Formula & Symmetry & Functional & Result \\
\hline
Hf1 N4 Ti4 & I4/m & r²SCAN & single-crystal elastic constant C16 26.1 GPa \\
Bi1 Cl6 Cs1 Na2 & R3 & r2SCAN+rVV10 shifted to the HSE06 gap & direct absorption onset at α = 1 μm⁻¹ 5.18 eV; calculated absorption onset energy minus bandgap 0.16 eV; direct absorption onset at α = 10 μm⁻¹ 5.18 eV; absorption coefficient at 589 nm from direct transitions 0.00 per μm; ideal solar conversion efficiency of a 0.5 micron thick PV cell without phonon-assisted absorption 0.0 % \\
Pb6Se5Te & C2/m & PET-OMat-S (machine-learned potential) & ΔH$_{f}$ -0.54 eV/atom \\
CuCoMn4S8 & F-43m & r²SCAN & calculated width of the forbidden gap in the insulating spin sub-band 0.58 eV \\